| crystal | space group | theory | remark | magnetic moment [μB/atom] |
|---|---|---|---|---|
| ErPt$_{2}$Si | R$\bar{3}$m | PBE | 4f moments left out | 0.0 |
| Tb$_{2}$TcAl | Fm$\bar{3}$m | r2SCAN+rVV10 | 4f moments left out | 0.0 |
| Zn3SeS2 | Cmc21 | HSE06 | - | 0.0 |
| NdMnGe | P4/nmm | r²SCAN | 4f moments left out | 0.0 |
| Si$_{5}$B$_{2}$Se | I$\bar{4}$2m | PBE | - | 0.0 |
| RbAlS$_{8}$ | I$\bar{4}$ | r2SCAN+rVV10 | - | 0.0 |
| 2H delafossite silver indium oxide | - | r²SCAN | - | 0.0 |
| Sn$_{3}$Se$_{4}$ | Pbam | PBE | - | 0.0 |
| MnIrPt | I4mm | r²SCAN | - | 0.0 |
| Ge2H3I2Cl | P1 | rev-vdW-DF2 | - | 0.0 |
| Zr2ZnB2 | P6_3/mmc, #194 | r²SCAN | - | 0.0 |
| Bi$_{2}$O$_{2}$(SeO$_{3}$) | Cmc2$_{1}$ | r²SCAN | - | 0.0 |
| Th3SnB | Pm-3m | r2SCAN+rVV10 | - | 0.0 |
| SrCd$_{2}$I$_{6}$ | R$\bar{3}$m | HSE06+D3 | - | 0.0 |
| KNa$_{2}$Li(SO$_{4}$)$_{2}$ | P$\bar{3}$ | r²SCAN | - | 0.0 |
| K2CN2 | P63mc | r²SCAN | - | 0.0 |
| LiMn3FeF10 | C2 | PBE | - | 0.0 |
| KSb(BF$_{4}$)F$_{3}$ | Pmn2$_{1}$ | PBE | - | 0.0 |
| Li2SrSnTe4 | I-42m | r2SCAN+rVV10 | - | 0.0 |
| Li$_{4}$Ta$_{2}$S$_{7}$ | Cm | r²SCAN | - | 0.0 |
| TiNbN$_{2}$ | R3m | r²SCAN | - | 0.0 |
| ReNi$_{2}$P$_{3}$ | P$\bar{6}$m2 | r²SCAN | - | 0.0 |
| LuSiB3O8 | Pna21 | r²SCAN | - | 0.0 |
| Sr$_{2}$BN$_{2}$(N$_{3}$) | R$\bar{3}$m | r2SCAN+rVV10 | - | 0.0 |